First-principles data

Co6Si2B (P-62m)
functional: r²SCAN+DMFT at 600 K with a fixed double counting
magnetic ions' share of the states at the poorer edge of the gap by DMFT, taken as 0 if there is no gap or a wide band sets it: 0.00 %
mean lasting moment of the Co atoms by DMFT: 0.33 μB

Hf12Zr3CrC16 (Im-3m), double counting: fixed, bands: r2scan, kelvin: 600
functional: r²SCAN+DMFT at 600 K with a fixed double counting
magnetic ions' share of the states at the poorer edge of the gap by DMFT, taken as 0 if there is no gap or a wide band sets it: 0.00 %